Simulation summary

tetragonal BiOCl (space group P4/nmm) by PBE+D3(BJ) -> unit cell volume (6 atoms) 111.9 Å³
ordered Cd0.75Zn0.25Te0.75S0.25 (space group Pmm2, No. 25) by Stillinger-Weber (force field) -> unit cell volume 239.7 Å³, number of atoms in the cell 8
In2MoO5 (space group Immm, No. 71) by r2SCAN+U -> unit cell volume 230.6 Å³, number of atoms in the cell 16
divanadium carbide (V2C) (space group R-3m, No. 166) by PET-OMAD-S (machine-learned potential) -> unit cell volume (hexagonal axes, 9 atoms) 96.38 Å³
scheelite zirconium germanate by LAK -> unit cell volume 258.5 Å³, number of formula units Z 4, volume per atom 10.77 Å³
Cs2LiFeF6 (space group P-3m1, No. 164) by SevenNet-0 (machine-learned potential) -> unit cell volume (Z = 1) 183.3 Å³, volume per atom 18.33 Å³
BaPt2Si (space group P63/mmc) by HISS -> unit cell volume 181.3 Å³, number of formula units Z 2
titanium monosilicide (TiSi) (space group Cmmm, No. 65) by PBE -> unit cell volume 58.57 Å³, number of atoms in the cell 4
MnFeGa (space group Pnma, No. 62) by SevenNet-l3i5 (machine-learned potential) -> unit cell volume 151.8 Å³, number of atoms in the cell 12
cubic lanthanum oxyfluoride (space group F-43m, No. 216) by r2SCAN+rVV10 -> unit cell volume (Z = 4) 187.2 Å³
CaSe2 (space group I4/mmm, No. 139) by LDA -> unit cell volume (6 atoms) 143.7 Å³
ErCoIn5 (space group P4/mmm, No. 123) by r2SCAN -> unit cell volume 151.9 Å³, number of formula units Z 1
MnAs2O6 (space group P-31m, No. 162) by r2SCAN -> unit cell volume (9 atoms) 93.96 Å³
MgFeHfVO6 (space group R3) by r2SCAN+U -> unit cell volume (hexagonal axes) 323.1 Å³, number of formula units Z 3
SrOsO3 (space group Pnma) by r2SCAN -> unit cell volume 246.6 Å³, number of formula units Z 4, volume per atom 12.33 Å³
iron(II) oxide (FeO) (space group P42/mmc, No. 131) by r2SCANh -> unit cell volume (Z = 2) 47.56 Å³
Rb4PtNiH4 (space group P4/mmm, No. 123) by PBEsol -> unit cell volume 219.3 Å³, number of atoms in the cell 10
Rh2NbIn (space group Fm-3m, No. 225) by r2SCAN -> unit cell volume 260.2 Å³, number of atoms in the cell 16
zinc titanium nitride (ZnTiN2) (space group Cm, No. 8) by r2SCAN -> unit cell volume (8 atoms) 84.80 Å³, volume per atom 10.60 Å³
Sc2NiAl (space group P4/mmm) by LDA -> unit cell volume 65.44 Å³, number of formula units Z 1, volume per atom 16.36 Å³
nickel monosilicide (NiSi) (space group P63/mmc, No. 194) by PBE -> unit cell volume 51.44 Å³, number of atoms in the cell 4, volume per atom 12.86 Å³
Hf3ZrTi2Au3Cu3 (space group Cmm2, No. 35) by PBEsol (remark: doubtful: it relaxed to a cell whose proportions differ from the given one's by over 8%) -> unit cell volume (Z = 2) 405.2 Å³
GaAl3P3As (space group Pm, No. 6) by LDA -> unit cell volume 164.1 Å³, number of formula units Z 1
HfZr2N3 (space group P-3m1) by r2SCAN -> unit cell volume (12 atoms) 142.6 Å³
Pb2SeS3 (space group Cmmm) by PBEsol -> unit cell volume 570.5 Å³, number of atoms in the cell 24, volume per atom 23.77 Å³
Zn2SiO4 (space group Fddd) by r2SCAN -> unit cell volume 593.6 Å³, number of formula units Z 8, volume per atom 10.60 Å³
9R-BaRuO3 (space group R-3m) by AM05 -> unit cell volume (hexagonal axes) 607.5 Å³, number of atoms in the cell 45
KPdO6Br (space group P312, No. 149) by mBEEF -> unit cell volume (9 atoms) 131.0 Å³, volume per atom 14.55 Å³
MnCoN2 (space group I-42d, No. 122) by PET-OMat-S (machine-learned potential) -> unit cell volume (Z = 4) 153.9 Å³
KNaZn2F6 (space group Fm-3m) by SevenNet-l3i5 (machine-learned potential) -> unit cell volume 548.5 Å³, number of atoms in the cell 40
RuCuGa2 (space group Fm-3m, No. 225) by LDA -> unit cell volume 207.1 Å³, number of atoms in the cell 16
NiHCl4 (space group P-1, No. 2) by r2SCAN+U+rVV10 -> unit cell volume 257.6 Å³, number of formula units Z 2